Computed values

With r2SCAN+rVV10, we obtain for NaTbMgHf₂B₅ (P3̄m1, No. 164) (remark: 4f moments left out) a total magnetic moment per atom of 0.00 μB per atom.
Calculations on β-tungsten oxide (W₁₀O₂₉) with r2SCAN+U yield a total magnetic moment per atom of 0.01 μB per atom.
Calculations on RbGdCuSe₃ (Cmcm, No. 63) with r2SCAN+rVV10 yield a total magnetic moment per atom of 0.00 μB per atom.
With r2SCAN, we obtain for LiTlOs₂O₈ (C2/m, No. 12) a total magnetic moment per atom of 0.17 μB per atom.
With r2SCAN+rVV10, we obtain for SrNbVO6 (P212121) a total magnetic moment per atom of 0.00 μB per atom.
Calculations on AgGa3Sb2Te2 (P-4m2) with r2SCAN+rVV10 yield a total magnetic moment per atom of 0.00 μB per atom.
Calculations on EuIrGe₂ (Cmcm, No. 63) with r2SCAN yield a total magnetic moment per atom of 0.00 μB per atom.
Calculations on AgGaSi₂P₄ (I4̄2m, No. 121) with HSE06+D3 yield a total magnetic moment per atom of 0.00 μB per atom.
Calculations on LiCdMoF₆ (P3̄1c, No. 163) with r2SCAN+U yield a total magnetic moment per atom of 0.33 μB per atom.
With r2SCAN, we obtain for AgBiPdF₆ (P4₂nm, No. 102) a total magnetic moment per atom of 0.00 μB per atom.
Calculations on TiCo3 (I4/mmm) with r2SCAN (remark: doubtful) yield a total magnetic moment per atom of 0.78 μB per atom.
With LDA, we obtain for Sc2Ru3Co (R-3m) (+1% uniaxial strain along [0001]) a total magnetic moment per atom of 0.00 μB per atom.
With r2SCAN+U+rVV10, we obtain for Cu₂MoO₄(SeO₃) (P2₁/c, No. 14) a total magnetic moment per atom of 0.00 μB per atom.
With TM, we obtain for Co₂Pt₂Ni (Imm2, No. 44) (-2.25% (001) biaxial strain) a total magnetic moment per atom of 1.00 μB per atom.
With r2SCAN, we obtain for Y₃NiAlS₇ (P6₃, No. 173) a total magnetic moment per atom of 0.00 μB per atom.
Calculations on MnNpSe₄ (P2/m, No. 10) with r2SCAN+rVV10 yield a total magnetic moment per atom of 1.00 μB per atom.
With r2SCAN, we obtain for Pd2PtCuHg2 (P3m1) a total magnetic moment per atom of 0.00 μB per atom.
Calculations on GdBiO₃ (Cm, No. 8) with r2SCAN yield a total magnetic moment per atom of 0.00 μB per atom.
With TPSS, we obtain for α-Fe₂O₃ a total magnetic moment per atom of 1.68 μB per atom. As measured, Fe2O3 (R-3c) has a saturation moment per atom of 0.002 μB (α (hematite), in a saturating field, along perpendicular to [111], weak ferromagnetic moment of canted antiferromagnet).
With HSE06, we obtain for Ru₄IrCoSi₂ (P4̄m2, No. 115) a total magnetic moment per atom of 0.59 μB per atom.
With r2SCAN+U+rVV10, we obtain for Cs2CrI2Cl2 (Cmce) a total magnetic moment per atom of 0.57 μB per atom.
Calculations on LaRu₄P₁₂ (Im3̄, No. 204) with optB88-vdW yield a total magnetic moment per atom of 0.00 μB per atom.
With HSE06+D3, we obtain for AgZnGaS₃ (Cm, No. 8) a total magnetic moment per atom of 0.00 μB per atom.
Calculations on BaZn₂(AsO₄)₂ (C2/c, No. 15) with r2SCAN yield a total magnetic moment per atom of 0.00 μB per atom.